Computed values

* Li<sub>3</sub>Mn<sub>3</sub>Ti<sub>2</sub>O<sub>10</sub> (space group C2/m): r2SCAN+U shear modulus 53 GPa, Young's modulus 132 GPa